First-principles data

formula & symmetry & case & method & average electron effective mass [mₑ] \\
\hline
Tl3CrSe3 & P21/m & - & r2SCAN+rVV10 & 0.27 \\
CO & No. 62 & under 0.5 GPa & LDA & 1.42 \\
Mg$_{3}$HgN$_{2}$O & No. 123 & - & HSE & 0.31 \\
RaPt$_{2}$S$_{4}$ & No. 11 & - & r²SCAN & 1.10 \\
NiPdO$_{3}$ & No. 15 & - & r2SCAN+U & 1.90 \\
GaTeS$_{3}$ & No. 14 & - & r2SCAN+rVV10 & 0.21 \\
K3Tm3US8 & R-3m & - & r2SCAN+rVV10 & 10.00 \\
Mg$_{4}$Se$_{3}$S & No. 160 & - & r2SCAN+rVV10 & 0.24 \\